Crystal & Space group & Case & Theory & Result \\
\hline
tetragonal YPS4 & I-4 & - & PBEsol & lowest zone-center optical phonon frequency (negative if imaginary) 83.73 cm^-1; mean electronic dielectric constant ε_∞ 7.295; isotropically averaged refractive index n(λ → ∞) 2.701; refractive index difference n_e − n_o -0.223 \\
tetragonal Ca2Au2Pb & P4/mbm & indium-for-lead substitution (In_{Pb}), substituted fraction x = 1/6 & LDA & electronic DOS in a window of about ±0.4 eV centered on the Fermi energy 0.445 states/eV per atom \\
orthorhombic SrLu2O4 & Cmcm & - & r2SCAN+U & enthalpy of formation -3.69 eV/atom \\
AgBS3 & Cc & - & r2SCANh & magnetization M 0.00 μB per atom \\